First-principles data

Task: estimate the PET-OMat-S (machine-learned potential) result for In5Ge (indium germanide) in P2/m (remark: doubtful: it relaxed to a cell whose proportions differ from the given one's by over 8%).
Answer: unit cell volume (Z = 1) 159.2 Å³

Task: estimate the SevenNet-0 (machine-learned potential) result for Zn3SeTe2 in P3m1.
Answer: cell volume 330.8 Å³, number of formula units Z 2 and volume per atom 27.57 Å³

Task: estimate the GGA-PBEsol result for Mg4SnSe4Te in R3m.
Answer: unit cell volume (hexagonal axes) 690.2 Å³ and number of formula units Z 3

Q: What does r²SCAN give for intermetallic Ta3MnPt12 in Im-3m?
A: The unit cell volume is 496.0 Å³, the number of formula units Z is 2 and the volume per atom is 15.50 Å³.

Task: estimate the r²SCAN result for Ti4Co in Ibam.
Answer: cell volume V 317.2 Å³, number of formula units Z 4 and volume per atom 15.86 Å³

Task: estimate the vdW-DF3-opt1 result for tetragonal barium titanium oxide.
Answer: unit cell volume 63.79 Å³, number of atoms in the cell 5 and volume per atom 12.76 Å³

Q: What does r²SCAN give for CuMnF6 (copper manganese fluoride) in Imma?
A: The unit cell volume is 523.5 Å³ and the number of atoms in the cell is 32.

Task: estimate the r²SCAN+U result for Bi17W3O34 in P1.
Answer: volume of the unit cell (54 atoms) 873.7 Å³ and volume per atom 16.18 Å³